Simulation summary

With r²SCAN+rVV10, we obtain for Sr5Bi2Se2S6 (space group P-3m1) a net magnetic moment μ of 0.00 μB/atom.
Calculations on Y$_{5}$Te$_{4}$I (space group I4/m) with r²SCAN+rVV10 yield a net magnetic moment μ of 0.00 μB/atom.
Calculations on half-Heusler NiMnSb (space group F-43m) (+2.25% equibiaxial strain in (001), other strain components zero) with WC yield a net magnetic moment μ of 1.33 μB/atom. Experimentally, unstrained NiMnSb (cubic, F-43m) has a saturation moment per atom of 1.31 μB.
With r²SCAN+U, we obtain for MgTi$_{8}$O$_{16}$ (space group P1) a net magnetic moment μ of 0.08 μB/atom.
With DFT-r2SCAN, we obtain for NbCrC (space group P4/nmm) a net magnetic moment μ of 0.00 μB/atom.
With DFT-r2SCAN, we obtain for Na$_{2}$Cr$_{2}$PaS$_{6}$ (space group C2/m) a net magnetic moment μ of 0.64 μB/atom.
Calculations on YUO$_{4}$ (space group P4/mmm) (+2.4% equibiaxial strain in (001), other strain components zero) with DFT-HSE06 yield a net magnetic moment μ of 0.17 μB/atom.
With r²SCAN+U, we obtain for BaYFe$_{2}$O$_{5}$ (space group P4/mmm) a net magnetic moment μ of 0.00 μB/atom.